Computed values

Cl8 Fe2 Sc1 in No. 8 by r2SCAN+U+rVV10 -> dNN(Fe–Cl) 2.14 angstrom, dNN(Sc–Cl) 2.41 angstrom
orthorhombic TiGe2(111)/hexagonal NiSb(10-11) interface by r2SCAN+rVV10 -> interfacial work of separation 2.19 J/m², closest atomic contact across the interface 2.28 angstrom, Φ(TiGe2) − Φ(NiSb) -0.00223 eV
Pd5Sb in Cmmm by DFT (r2SCAN) -> dNN(Pd–Sb) 2.75 angstrom, shortest Pd–Pd bond length 2.76 angstrom
Pb5Ti5O14 in P1, N on O's site, site 1a at 0.8 0.89 0.59, in the growth that favours it most by r2SCAN with HSE06 band edges (remark: further charges may be stable) -> defect formation energy at mid-gap 1.23 eV
Ca1 Ga2 La1 Zn2 in No. 164 by DFT (r2SCAN) -> elastic tensor component C11 141 GPa, elastic tensor component C12 24.5 GPa, elastic tensor component C13 32.8 GPa, elastic tensor component C33 65.0 GPa, elastic tensor component C44 45.8 GPa, elastic tensor component C14 -2.1 GPa
SiB4O8 in I-4 by DFT (r2SCAN) -> ε∞ (r2SCAN) 2.14
Zr2Pb2S7Se in Cm, at 4 GPa by MACE-MPA-0 (machine-learned potential) -> volume per atom 23.4 A^3/atom
TaP4S5Cl5 in P-1 by r2SCAN+rVV10 -> bulk elastic modulus 13 GPa
Pb in the Cu matrix (T = 700 K) by DFT (r2SCAN) -> segregation free energy at grain boundaries (ΔF_seg) -0.864 eV, GB segregation energy at the energetically preferred site -1.330 eV, volume change per solute atom 14.297 Å3
Pd4 Y3 Zn4 in No. 71 by DFT (r2SCAN) -> elastic tensor component C44 19.2 GPa, elastic tensor component C55 5.7 GPa, elastic tensor component C66 53.4 GPa
Cr4 Cu1 Se8 Sn1 in No. 216 by r2SCAN + SOC -> spin part of the magnetisation 0.46 T
alpha-Ta2C in P-3m1, Ta migration by the vacancy mechanism, path: the easiest by r2SCAN on a learned potential's paths -> migration barrier 3.07 eV
F7 Ge1 In1 in No. 4 by hybrid DFT (HSE06) -> calculated E_gap 5.75 eV
Mo1 W3 in No. 63, on the lattice of MoCr3 by DFT (PBEsol) -> ⟨dNN⟩ 2.510 angstrom, avg. NN distance at the W site (14 neighbors) 2.683 angstrom
Fe1 In1 La4 in No. 71 by DFT (r2SCAN) -> Vzz(Fe) -2.05 ×10²¹ V/m², asymmetry parameter of the electric field gradient at Fe 0.91, Vzz(In) -3.01 ×10²¹ V/m², asymmetry parameter of the electric field gradient at In 0.09, magnitude of the In quadrupole coupling constant 56.2 MHz, max. NQR freq. (In) 9.35 MHz
calcium nitride fluoride (Ca2NF) in No. 227 by DFT (r2SCAN) -> temperature coefficient of the valence band edge at room temperature (fixed lattice) 0.42 meV/K, zero-point shift ΔE_VBM without lattice expansion 306 meV, fixed-lattice ΔE_VBM(300 K) 379 meV
sodium dichromate (Na2Cr2O7) in No. 2 by DFT (r2SCAN) -> hole effective mass along a direction 12° from [01−1] 11 m_e, hole effective mass along a direction 7° from [111] 16 m_e, hole effective mass along a direction 16° from [1−10] 29 m_e
In1 Ru1 Sc2 in No. 123, at 4.5 GPa by DFT (PBEsol) -> lowest optical phonon frequency at Γ (imaginary shown as negative) 118.3 cm⁻¹
As10 Ba5 Co2 Fe8 in No. 87, double counting: fixed, bands: r2scan, kelvin: 600 by r2SCAN+DMFT at 600 K with a fixed double counting -> proportion of states on the magnetic ions at the poorer edge of the DMFT band gap, defined as 0 if the gap is absent or set by a broad band 0.00 %
α-beryllium oxide, nearest-neighbor Vac_O–F_O pair by DFT (r2SCAN) -> pair binding energy ((F_O-Vac_O)••• from F_O• + Vac_O••, energy released on pairing) -1.14 eV, pair binding energy ((F_O-Vac_O)• from F_O• + Vac_O×, energy released on pairing) 0.07 eV, pair binding energy ((F_O-Vac_O)× from F_O× + Vac_O×, energy released on pairing) 1.22 eV, pair binding energy ((F_O-Vac_O)′ from F_O′ + Vac_O×, energy released on pairing) 1.30 eV
Rb2AgPuCl6 in I4/m by r2SCAN+U -> Bader volume averaged over Rb sites 30.4 Å3, Bader volume averaged over Ag sites 19.4 Å3, Bader volume averaged over Pu sites 20.2 Å3, Bader volume averaged over Cl sites 33.8 Å3
tetragonal Ni3P(110)/cubic BaZrO3(100) interface by r2SCAN+rVV10 -> closest atomic contact across the interface 2.03 angstrom, interface dipole Δ 1.66 eV
Ir4 La2 Si3 Sn1 in No. 115 by DFT (r2SCAN) -> number of electrons in occupied 5s states per Sn atom 1.3, centroid of the occupied Sn 5s PDOS (EF = 0) -8.39 eV, number of electrons in occupied 5p states per Sn atom 2.6, centroid of the occupied Sn 5p PDOS (EF = 0) -4.11 eV, number of electrons in occupied 3p states per Si atom 2.8, centroid of the occupied Si 3p PDOS (EF = 0) -4.05 eV
Cu2Au4Al in I4/mmm by DFT (r2SCAN) (remark: metallic, and in good metals electrons carry most of the heat) -> K/G 3.99, longitudinal sound velocity vL 3.67 km s⁻¹, shear-wave speed cs 1.59 km s⁻¹, mean acoustic wave velocity 1.79 km s⁻¹, Debye characteristic temperature 210 K, κ_min 0.59 W m⁻¹ K⁻¹